When ThZr₂Pd intermetallic in Cmcm, no. 63 is calculated with r²SCAN, the average volume per atom is 24 Å³/atom.

We ran r²SCAN+D4 on Al₂SeSCl₂ in Pm, no. 6 (-1.2% [010] uniaxial strain) and found that its average volume per atom is 24 Å³/atom.